We ran DFT-r2SCAN on trigonal Y2Cu6Al intermetallic in P-3m1, no. 164 and found that its shear modulus is 33.5 GPa, its Young's modulus is 90.9 GPa, its Poisson ratio is 0.36, its density is 6.79 g/cm³, its hydrostatic bulk modulus is 104 GPa and its universal anisotropy index is 1.3.
When NiIrO4 in I41md is calculated with r2SCAN+U, the shear modulus is 89.5 GPa, the Young's modulus is 234 GPa, the Poisson ratio is 0.31, the density is 8.63 g/cm³, the hydrostatic bulk modulus is 200 GPa and the universal anisotropy index is 2.4.
When orthorhombic ZrFeSi2 (zirconium iron silicide) in Cmce, no. 64 is calculated with DFT-r2SCAN, the shear modulus is 105 GPa, the Young's modulus is 251 GPa, the Poisson ratio is 0.20, the density is 5.88 g/cm³, the hydrostatic bulk modulus is 139 GPa and the universal anisotropy index is 0.10.
When trigonal LaO6SbZr in P312, no. 149 is calculated with DFT-r2SCAN, the shear modulus is 55.4 GPa, the Young's modulus is 146 GPa, the Poisson ratio is 0.32, the density is 5.69 g/cm³, the hydrostatic bulk modulus is 130 GPa and the universal anisotropy index is 0.70.
We ran DFT-r2SCAN on monoclinic B4BeH2O8 in P21, no. 4 and found that its shear modulus is 129 GPa and its Young's modulus is 295 GPa.
When tetragonal Ti2RhIn intermetallic in P4/mmm, no. 123 is calculated with DFT-r2SCAN, the shear modulus is 70.0 GPa, the Young's modulus is 178 GPa, the Poisson ratio is 0.27, the density is 7.64 g/cm³, the hydrostatic bulk modulus is 131 GPa and the universal anisotropy index is 0.29.
When hexagonal ScTaN2 (scandium tantalum nitride) in P63/mmc, no. 194 is calculated with DFT-r2SCAN, the shear modulus is 211 GPa and the Young's modulus is 511 GPa.
We ran DFT-r2SCAN on monoclinic SrTa2V2O11 (strontium tantalum vanadium oxide) in Cc, no. 9 and found that its shear modulus is 42 GPa and its Young's modulus is 103 GPa.
We ran DFT-r2SCAN on trigonal Li2Ca8O9 (lithium calcium oxide) in P-3m1, no. 164 and found that its shear modulus is 81 GPa and its Young's modulus is 195 GPa.